DFT results

Formula & Symmetry & lab value & Method & Remark & Result \\
\hline
LaVO₂(IO₃)₄·H₂O & No. 4 & - & r2SCAN meta-GGA & - & energy above the convex hull 0.0 meV/atom; cohesive energy per atom 3.80 eV per atom; volumetric mass density 4.82 g/cm³; SOC-corrected formation energy -1.142 eV per atom \\
GaF3 & Fd-3m & GaF3 (R-3c): cohesive energy = 4.35 eV per atom (heats of formation); GaF3 (trigonal, R-3c): density = 4.47 g/cm³ (heated in F2 at 630 C) & r2SCAN meta-GGA & - & energy above the convex hull 17 meV/atom; cohesive energy per atom 4.25 eV per atom; volumetric mass density 3.31 g/cm³ \\
Na₂BaCeF₈ (sodium barium cerium fluoride) & No. 119 & - & r2SCAN meta-GGA & - & energy above the convex hull 28 meV/atom; cohesive energy per atom 4.98 eV per atom; volumetric mass density 4.27 g/cm³ \\
Li₄Ti₃V₅O₁₆ (lithium titanium vanadium oxide) & No. 1 & - & r2SCAN+U & - & energy above the convex hull 19 meV/atom; volumetric mass density 4.01 g/cm³ \\
CsSnSbSe₃ & No. 11 & - & r2SCAN+rVV10 & - & energy above the convex hull 42 meV/atom; cohesive energy per atom 3.21 eV per atom; volumetric mass density 5.00 g/cm³; SOC-corrected formation energy -0.677 eV per atom \\
C15H17N3 & P-1 & - & r2SCAN+rVV10 & - & energy above the convex hull 191 meV/atom; cohesive energy per atom 4.86 eV per atom; volumetric mass density 1.30 g/cm³ \\
Tl2NdBiS4 & P2/m & - & r2SCAN+rVV10 & 4f levels left out & energy above the convex hull 2 meV/atom; volumetric mass density 6.79 g/cm³; SOC-corrected formation energy -1.022 eV per atom \\
Sr₂GaSbTe₅ & No. 36 & - & r2SCAN+rVV10 & - & energy above the convex hull 15 meV/atom; cohesive energy per atom 3.51 eV per atom; volumetric mass density 5.64 g/cm³; SOC-corrected formation energy -1.033 eV per atom \\